First-principles data

[r²SCAN] Ni6SbTe2 [#107]: width of the hyperbolic region = 0.00 eV, average interband contribution to Im(ε) in the 800–2500 nm range = 43
[r²SCAN] LaPdAgAu intermetallic [#160]: width of the hyperbolic region = 0.00 eV, average interband contribution to Im(ε) in the 800–2500 nm range = 37
[r²SCAN] BaPt2Zn3 intermetallic [#63]: width of the hyperbolic region = 0.00 eV, average interband contribution to Im(ε) in the 800–2500 nm range = 41
[r²SCAN] Ca2Ir3CuSi4 [P-4m2]: width of the hyperbolic region = 0.00 eV, average interband contribution to Im(ε) in the 800–2500 nm range = 48
[r²SCAN] CaRhSn [Pnma]: width of the hyperbolic region = 0.00 eV, average interband contribution to Im(ε) in the 800–2500 nm range = 32
[r²SCAN] Sr2PdAgAl4 [Amm2]: width of the hyperbolic region = 0.00 eV, average interband contribution to Im(ε) in the 800–2500 nm range = 29
[r²SCAN] Y4Ru2In5 intermetallic [#10]: width of the hyperbolic region = 0.00 eV, average interband contribution to Im(ε) in the 800–2500 nm range = 46
[r²SCAN] calcium nickel copper arsenide (Ca2Ni3CuAs4) [#115]: width of the hyperbolic region = 0.00 eV, average interband contribution to Im(ε) in the 800–2500 nm range = 35